Computed values

r²SCAN+rVV10 run on CdPSbSn (I2₁2₁2₁), at 600 K finished: third- to second-order force ratio F3/F2 in percent at classical thermal displacements = 27, four-phonon percentage of the total scattering rate of heat-carrying phonons = 28, off-diagonal contribution to lattice thermal conductivity in percent = 4
r²SCAN+rVV10 run on AuSeO3 (P-1), at 300 K finished: third- to second-order force ratio F3/F2 in percent at classical thermal displacements = 16, four-phonon percentage of the total scattering rate of heat-carrying phonons = 13, off-diagonal contribution to lattice thermal conductivity in percent = 5
r²SCAN run on MgO₆TeZr (P3̄1c), at 300 K finished: third- to second-order force ratio F3/F2 in percent at classical thermal displacements = 13, four-phonon percentage of the total scattering rate of heat-carrying phonons = 7, off-diagonal contribution to lattice thermal conductivity in percent = 8
r²SCAN+U run on FO₄PW (C2/c), at 600 K finished: third- to second-order force ratio F3/F2 in percent at classical thermal displacements = 19, four-phonon percentage of the total scattering rate of heat-carrying phonons = 36, off-diagonal contribution to lattice thermal conductivity in percent = 23
r²SCAN run on CoPS (Pbca), at 600 K finished: third- to second-order force ratio F3/F2 in percent at classical thermal displacements = 16, four-phonon percentage of the total scattering rate of heat-carrying phonons = 7, off-diagonal contribution to lattice thermal conductivity in percent = 2
r²SCAN run on Ir₄Si₅ (P2₁/m), at 300 K finished: third- to second-order force ratio F3/F2 in percent at classical thermal displacements = 14, four-phonon percentage of the total scattering rate of heat-carrying phonons = 5, off-diagonal contribution to lattice thermal conductivity in percent = 3
r²SCAN run on GaO₆ScZn₃ (R3m), at 300 K finished: third- to second-order force ratio F3/F2 in percent at classical thermal displacements = 19, four-phonon percentage of the total scattering rate of heat-carrying phonons = 7, off-diagonal contribution to lattice thermal conductivity in percent = 1
r²SCAN run on Ba₆F₂₆Mg₇ (Immm), at 300 K finished: third- to second-order force ratio F3/F2 in percent at classical thermal displacements = 19, four-phonon percentage of the total scattering rate of heat-carrying phonons = 26, off-diagonal contribution to lattice thermal conductivity in percent = 59